Simulation summary

Task: estimate the r²SCAN result for CaRhSn [P-62m].
Answer: conventional cell volume (9 atoms) 192.8 Å³

Q: What does SevenNet-l3i5 (machine-learned potential) give for TmBi2O4I [P4/mmm]?
A: The conventional cell volume is 149.3 Å³ and the number of atoms in the cell is 8.

Q: What does r²SCAN give for Ni4GeSi [Pmmn]?
A: The conventional cell volume is 133.1 Å³ and the number of formula units Z is 2.

Q: What does PET-OMAD-S (machine-learned potential) give for Au3AgCu2 [P4/mmm]?
A: The conventional cell volume is 90.29 Å³ and the number of atoms in the cell is 6.

Task: estimate the r2SCAN+rVV10 result for Lu2ZrO5 [C2/c].
Answer: conventional cell volume 434.3 Å³ and number of formula units Z 4

Q: What does PET-MAD-S 1.6 (machine-learned potential) give for Al2MoO6 [P4_2/mnm]?
A: The conventional cell volume (Z = 2) is 172.7 Å³.

Task: estimate the GGA-PBEsol result for Al3BN2As2 [Cm].
Answer: conventional cell volume 222.4 Å³, number of formula units Z 2 and volume per atom 13.90 Å³

Task: estimate the r²SCAN result for Sc4TaP5 [Immm].
Answer: conventional cell volume (20 atoms) 360.5 Å³ and volume per atom 18.02 Å³

Task: estimate the r²SCAN result for Rh3F4 [P-3].
Answer: conventional cell volume (Z = 9) 762.9 Å³ and volume per atom 12.11 Å³

Q: What does LDA give for InAl2PBi2 [P3m1]?
A: The conventional cell volume is 174.6 Å³ and the number of formula units Z is 1.

Task: estimate the GGA-PBE result for AgCrS2 [R-3m].
Answer: conventional cell volume (hexagonal axes, Z = 6) 467.5 Å³ and volume per atom 19.48 Å³

Task: estimate the r²SCAN result for Ba3Sr [P4/mmm].
Answer: conventional cell volume 259.8 Å³ and number of formula units Z 1

Task: estimate the r2SCAN+rVV10 result for Nb2SeO6 [P2_1].
Answer: conventional cell volume 252.2 Å³ and number of formula units Z 2

Q: What does revTPSS give for rubidium cobalt fluoride [Pm-3m]?
A: The conventional cell volume is 70.80 Å³ and the number of atoms in the cell is 5.

Task: estimate the LDA result for CdSn2O2Cl2 [C2/m].
Answer: conventional cell volume 271.3 Å³ and number of formula units Z 2

Task: estimate the r²SCAN result for Nb3V3Pt2 [Pmm2].
Answer: conventional cell volume (8 atoms) 126.3 Å³

Task: estimate the r²SCAN result for Sr2Pd [Pnma].
Answer: conventional cell volume (Z = 4) 392.5 Å³

Q: What does r2SCAN+rVV10 give for Hg3Se2Br2 [I2_13]?
A: The conventional cell volume is 814.8 Å³ and the number of atoms in the cell is 28.

Q: What does PET-OMAD-S (machine-learned potential) give for ZrPd2Si2 [I4/mmm]?
A: The conventional cell volume is 154.7 Å³ and the number of formula units Z is 2.

Task: estimate the MACE-MPA-0 (machine-learned potential) result for CrTiCN [Cm].
Answer: conventional cell volume 70.01 Å³ and number of formula units Z 2

Q: What does GGA-PBEsol give for ZrTiC [C2/m]?
A: The conventional cell volume is 177.7 Å³ and the number of formula units Z is 4.

Q: What does r²SCAN give for RbAgC2N2 [R-3m]?
A: The conventional cell volume (hexagonal axes) is 483.9 Å³ and the number of atoms in the cell is 18.

Task: estimate the WC result for NbRu2RhAl2 [P4mm].
Answer: conventional cell volume (6 atoms) 85.31 Å³ and volume per atom 14.22 Å³

Q: What does r²SCAN give for indium bismuthide [Pm-3m]?
A: The conventional cell volume (2 atoms) is 58.12 Å³.

Q: What does BEEF-vdW give for V2GeC [P63/mmc]?
A: The conventional cell volume is 95.68 Å³, the number of atoms in the cell is 8 and the volume per atom is 11.96 Å³.

Task: estimate the rigid-ion Morse (force field) result for Mg4Zn3O7 [I4/mmm].
Answer: conventional cell volume (Z = 2) 261.1 Å³

Q: What does GGA-PBE give for face-centered cubic nickel?
A: The conventional cell volume (4 atoms) is 43.52 Å³.

Task: estimate the r²SCAN result for FrGa(SeO4)2 [C2/m].
Answer: conventional cell volume 401.0 Å³ and number of atoms in the cell 24

Task: estimate the r2SCAN+rVV10 result for CsNbCl3 [Fd-3m].
Answer: conventional cell volume (Z = 16) 2504 Å³

Q: What does SevenNet-l3i5 (machine-learned potential) give for BaCdAg2Zn [F222]?
A: The conventional cell volume is 522.6 Å³ and the number of formula units Z is 4.

Q: What does PET-MAD-S 1.6 (machine-learned potential) give for Sn3Bi6SbAs2 [C2/m]?
A: The conventional cell volume is 724.3 Å³ and the number of formula units Z is 2.

Q: What does r²SCAN give for La2GaNiO6 [R-3]?
A: The conventional cell volume (hexagonal axes) is 346.4 Å³ and the number of atoms in the cell is 30.